| Formula | Symmetry | Case | Theory | Remark | Surface energy γ [J m-2] | experiment |
|---|---|---|---|---|---|---|
| PtV11 | Immm, No. 71 | (001) facet, slab thickness = 18.7 Å | HSE06 | doubtful: it includes the strain energy of another functional's geometry | 3.13 | - |
| Nb5V | C2/m, No. 12 | (100) facet, slab thickness = 19.4 Å | PET-MAD-S 1.6 (machine-learned potential) | - | 2.38 | - |
| ordered Cs0.5Li0.5Ge | Fd-3m, No. 227 | (100) facet | r2SCAN | - | 0.32 | - |
| B4NbSm | P6/mmm, No. 191 | (11-24) facet | r2SCAN | - | 2.46 | - |
| Al2C3N6 | C2/m, No. 12 | (100) facet | r2SCAN | - | 0.49 | - |
| Mg2C3 | C2/m | (100) surface, 9.3 Å film | PET-MAD-S 1.6 (machine-learned potential) | - | 1.71 | - |
| bcc antimony | - | (411) facet | r2SCAN+rVV10 | perhaps lowered by a distortion | 0.23 | - |
| ordered Mg0.25Cd0.5Zn0.25Te | I-4, No. 82 | (102) facet | r2SCAN | - | 0.31 | - |
| Y3Ge5 | P-62c | (11-22) surface | r2SCAN | - | 0.89 | - |
| Lu3Os4Si13 | Pm-3n | (100) surface | r2SCAN | - | 1.57 | - |
| CaF2-type cobalt disilicide | - | (111) facet, Si-terminated, with Co beneath | r2SCAN | - | 1.67 | - |
| TiRu2Ge | Fm-3m | (110) surface, 4.3 Å film | r2SCAN | - | 2.29 | - |
| TiO2 | P21/m | (100) surface | r2SCAN | - | 0.37 | TiO2 (rutile, P42/mnm): mean surface energy = 2.2 J/m² (surface enthalpy) |
| Ti5Re3OsPd | P4/mmm | (110) surface | r2SCAN | - | 2.86 | - |
| CaCu4Mg2 | I4/mmm, No. 139 | (100) facet, slab thickness = 16.4 Å | r2SCAN+rVV10 | doubtful: it includes the strain energy of another functional's geometry | 1.40 | - |
| IrPd2Sn4 | R-3m | (11-20) surface, 10.5 Å film | PBEsol | - | 1.13 | - |